DFT results

At the r2SCAN+SOC level, Ir5Pt3 (P4/mmm, No. 123) shows a unit-cell volume of 117.1 Å³, a number of atoms in the cell of 8 and a volume per atom of 14.64 Å³.